Computed values

r²SCAN+SOC gives Pd8TeS in P-4 (-2.4% biaxial strain in the (001) plane) a theoretical E$_{gap}$ of 0.00 eV.

r2SCAN gives monoclinic SiC in Cm, monoclinic (P = 3 GPa) a min. optical phonon freq. at Γ (imag. as negative) of 250.3 1/cm.

r2SCAN predicts that FeNi9Si2 in P4/mmm has a theoretical E$_{gap}$ of 0.00 eV.

HSE06 gives orthorhombic Au$_2$V in Cmcm, orthorhombic (-4.5% [100] uniaxial strain) (remark: doubtful) a theoretical E$_{gap}$ of 0.00 eV.

HSE06 with spin–orbit coupling gives tetragonal Ga$_4$GeSb$_2$Te in I$\bar{4}$2m, tetragonal a thermopower of the undoped material at 600 K assuming DOS-proportional scattering of -410 μV K⁻¹ and a thermopower of the undoped material at 900 K assuming DOS-proportional scattering of -302 μV K⁻¹.

HSE06 predicts that monoclinic SbI$_2$Cl in P2$_1$, monoclinic has a theoretical smallest direct gap of 2.74 eV.

r2SCAN gives orthorhombic MoTi$_2$N$_4$ in Pnma, orthorhombic a theoretical density of 5.61 g cm⁻³, an E$_{coh}$ of 6.19 eV/atom and a density of states at the Fermi level of 0.07 per eV per atom.

r2SCAN gives orthorhombic PtMg$_2$Sc in Cmcm, orthorhombic (remark: metallic, and in good metals electrons carry most of the heat) a Pugh's ductility index (B/G) of 2.67, a longitudinal sound velocity of 4.47 km s⁻¹, a shear wave velocity of 2.23 km s⁻¹, a mean sound velocity v$_m$ of 2.51 km s⁻¹, a Debye temperature of 275 K and a κ$_L$,min of 0.68 W m⁻¹ K⁻¹.